DFT results

1. ZnMoN2 (space group P6_3mc), holes: r²SCAN + SOC (remark: The undoped crystal's own electrons and holes change the coefficient by 10 μV/K or more up to 10¹⁹ per cm³ at 300 K, up to 10²⁰ at 600 K and up to 10²⁰ at 900 K, and the second set's often at heavier doping and lower temperature too. Those values, of which some even have their sign reversed, hang on the gap, and on giving electrons and holes the same relaxation time. r2SCAN usually makes a gap too narrow. HSE06 gives these bands a gap of 0.53 eV) Seebeck coefficient at 900 K and a carrier concentration of 1e+18 cm⁻³ -90 μV/K, Seebeck coefficient at 900 K and a carrier concentration of 1e+19 cm⁻³ -77 μV/K, Seebeck coefficient at 900 K and a carrier concentration of 1e+20 cm⁻³ 49 μV/K
2. CaPdF6 (space group R-3), holes: HSE06 + SOC (remark: The holes are so heavy that they may hop rather than move in bands, which the calculation assumes) Seebeck coefficient at 900 K and a carrier concentration of 1e+18 cm⁻³ 893 μV/K, Seebeck coefficient at 900 K and a carrier concentration of 1e+19 cm⁻³ 694 μV/K, Seebeck coefficient at 900 K and a carrier concentration of 1e+20 cm⁻³ 496 μV/K, Seebeck coefficient at 900 K and a carrier concentration of 1e+21 cm⁻³ 296 μV/K